DFT results

We ran r²SCAN on CaFeCoGe2 (I-4m2) and found that its largest sphere-integrated spin magnetic moment is 2.52 Bohr magnetons.

We ran GGA-PBEsol on Cs3KAg2Sb2 (Pm) and found that its average volume per atom is 38.5 Å³ per atom.